Calculated properties

At the GGA-PBEsol level, UCs₄O₅ (space group I4) shows a total spin moment per formula unit of 0.00 μB.

At the r²SCAN level, Ni₄MnP (space group Pmn2₁) shows a total spin moment per formula unit of 5.4 μB.

At the N12 level, AgPt₂Fe (space group P4/mmm) (remark: other calculations of this phase find no net moment) shows a total spin moment per formula unit of 3.37 μB.

According to r²SCAN, Al₂Os₂Th₃Ho₅ (space group F4̄3m) (remark: 4f moments left out; the magnetic order is undecided) has a total spin moment per formula unit of 0.71 μB.

At the N12 level, Ni₇ScO₁₂ (space group Im3̄) shows a total spin moment per formula unit of 0.01 μB.

At the vdW-DF-cx level, CrFeGe (space group P6₃/mmc) (remark: another spin order may be lower) shows a total spin moment per formula unit of 4.07 μB.

At the r²SCAN level, thortveitite-type Mg2As2O7 (space group C2/m) shows a total spin moment per formula unit of 0.00 μB.

At the r²SCAN level, Pd₂Ho₂SbTe (space group P4̄m2) (remark: 4f moments left out) shows a total spin moment per formula unit of 0.00 μB.